CaLa3P4 (Pm-3m) was studied in r2SCAN+rVV10, where its energy above hull equals 109 meV/atom, its cohesive energy equals 5.21 eV/atom, its states at Fermi level equals 0.68 per eV per atom, its unenhanced Sommerfeld coefficient equals 12.88 mJ/(mol K²) and its density equals 4.46 g/cm³.

Ag3CuRu2 (Amm2) was studied in PBEsol+DMFT, where its electronic heat capacity coefficient γ equals 44.922 mJ/(mol K²).

LaCuIn (P-62m) was studied in r2SCAN meta-GGA, where its vibrational entropy (50 K) equals 20.4 J/(mol K), its vibrational entropy (100 K) equals 56.4 J/(mol K), its vibrational entropy (200 K) equals 103.2 J/(mol K), its vibrational entropy (298 K) equals 132.0 J/(mol K), its vibrational entropy (600 K) equals 183.6 J/(mol K) and its vibrational entropy (1000 K) equals 221.7 J/(mol K).

Within r2SCAN meta-GGA, Fe82P18 amorphous alloy (remark: a learned potential made the glass; some cells are partly ordered) is found to have a vibrational entropy at 300 K of 3.43 k_B per atom and a zero-point energy of 39.6 meV/atom.

CaY2Au4Zn (R-3m) was studied in r2SCAN meta-GGA, where its energy above hull equals 88 meV/atom, its cohesive energy equals 3.94 eV/atom, its states at Fermi level equals 0.48 per eV per atom, its unenhanced Sommerfeld coefficient equals 9.12 mJ/(mol K²), its density equals 10.44 g/cm³ and its formation energy with spin-orbit coupling equals -0.766 eV/atom.

Y2Mg3Ag4 (P-3m1) was studied in r2SCAN meta-GGA, where its energy above hull equals 36 meV/atom, its cohesive energy equals 3.00 eV/atom, its states at Fermi level equals 0.61 per eV per atom, its unenhanced Sommerfeld coefficient equals 12.96 mJ/(mol K²) and its density equals 5.89 g/cm³.

Within r2SCAN meta-GGA, NbWB3 (Cmcm) is found to have an energy above hull of 0.0 meV/atom, a cohesive energy of 7.20 eV/atom, a states at Fermi level of 0.31 per eV per atom, an unenhanced Sommerfeld coefficient of 3.65 mJ/(mol K²), a density of 10.63 g/cm³ and a formation energy with spin-orbit coupling of -0.596 eV/atom.

Within r2SCAN+rVV10, SrCaMgSbAs (Cmc21) is found to have an isochoric heat capacity (50 K) of 44.5 J/(mol K), an isochoric heat capacity (100 K) of 86.0 J/(mol K), an isochoric heat capacity (200 K) of 112.0 J/(mol K), an isochoric heat capacity (298 K) of 118.5 J/(mol K), an isochoric heat capacity (600 K) of 123.0 J/(mol K) and an isochoric heat capacity (1000 K) of 124.0 J/(mol K).

Within r2SCAN meta-GGA, SrIn6Sn5 (Immm) is found to have an energy above hull of 117 meV/atom, a cohesive energy of 2.76 eV/atom, a states at Fermi level of 0.51 per eV per atom, an unenhanced Sommerfeld coefficient of 14.4 mJ/(mol K²), a density of 6.84 g/cm³ and a formation energy with spin-orbit coupling of -0.056 eV/atom.

Within r2SCAN meta-GGA, CePdIn2 (Cmcm) is found to have an energy above hull of 0.0 meV/atom, a cohesive energy of 3.94 eV/atom, a states at Fermi level of 0.68 per eV per atom, an unenhanced Sommerfeld coefficient of 6.44 mJ/(mol K²) and a density of 8.48 g/cm³.

Within r2SCAN+rVV10, BaMgP2 (Cm) is found to have an energy above hull of 106 meV/atom, a cohesive energy of 3.77 eV/atom, a states at Fermi level of 0.18 per eV per atom, an unenhanced Sommerfeld coefficient of 1.72 mJ/(mol K²) and a density of 3.71 g/cm³.

Ca2NiFeN2 (Pmmm) was studied in r2SCAN meta-GGA, where its energy above hull equals 29 meV/atom, its cohesive energy equals 4.58 eV/atom, its states at Fermi level equals 0.04 per eV per atom, its unenhanced Sommerfeld coefficient equals 0.60 mJ/(mol K²) and its density equals 4.08 g/cm³.